DFT results

| Compound | Symmetry | Theory | Magnetic moment per formula unit [μB] |
|---|---|---|---|
| Ti₅O₉ | C2/m | r2SCAN | 0.00 |
| Ni₆SnS₂ | I4mm | r2SCAN | 0.30 |